DFT (r2SCAN) run on tetragonal CuGa3La2Zn4 (P-4m2) finished: volume per atom = 19.2 Å^3/atom
DFT (r2SCAN) run on monoclinic AuCa2NZn (P21/m) finished: volume per atom = 19.2 Å^3/atom
DFT (r2SCAN) run on orthorhombic IrLa2RhSn4 (Amm2) finished: volume per atom = 25.0 Å^3/atom
DFT (r2SCAN) run on hexagonal O6Ta3Y (P-62m) finished: volume per atom = 12.7 Å^3/atom
r2SCAN+rVV10 run on chalcopyrite MgSiN2 (I-42d) finished: volume per atom = 10.5 Å^3/atom
optB88-vdW run on triclinic Au4Br3IS4 (P1) finished: volume per atom = 26.7 Å^3/atom
hybrid DFT (HSE06) run on tetragonal AlCuNi2 (I4/mmm) finished: volume per atom = 11.3 Å^3/atom
DFT (r2SCAN) run on RuN2 (Pnnm) finished: volume per atom = 9.0 Å^3/atom